First-principles data

Within r2SCAN+rVV10, RbTlSnSe3 (space group C2/m) is found to have a mean Bader charge (Rb) of 0.81 e, a mean Bader charge (Tl) of 0.60 e, a mean Bader charge (Sn) of 1.24 e and a mean Bader charge (Se) of -0.89 e.
Hf2ZnC (space group R-3m) was studied in r2SCAN meta-GGA, where its mean Bader charge (Hf) equals 1.63 e, its mean Bader charge (Zn) equals -1.04 e and its mean Bader charge (C) equals -2.23 e.
TlSbSe2 (space group P21/m) was studied in r2SCAN+rVV10, where its mean Bader charge (Tl) equals 0.54 e, its mean Bader charge (Sb) equals 0.98 e and its mean Bader charge (Se) equals -0.76 e.
V2O3F3 (space group P1) was studied in r2SCAN+U, where its mean Bader charge (V) equals 2.36 e, its mean Bader charge (O) equals -0.87 e and its mean Bader charge (F) equals -0.70 e.